{"compound": "orthorhombic Ti₂PbBaO₆", "space_group": "Amm2, orthorhombic", "method": "PET-OMat-S+D3(BJ) (machine-learned potential)", "unit cell volume (20 atoms) [Å³]": 257.5, "volume per atom [Å³]": 12.87}
{"compound": "tetragonal SnHfO₄", "space_group": "P4/mmm, tetragonal", "method": "WC", "unit cell volume (Z = 1) [Å³]": 65.29}
{"compound": "monoclinic MoCa₂O₅", "space_group": "C2, monoclinic", "method": "r2SCANh", "unit cell volume [Å³]": 239.4, "number of atoms in the cell": 16}
{"compound": "orthorhombic SnGeS₂", "space_group": "Pmn2₁, orthorhombic", "method": "rev-vdW-DF2", "unit cell volume [Å³]": 181.3, "number of atoms in the cell": 8}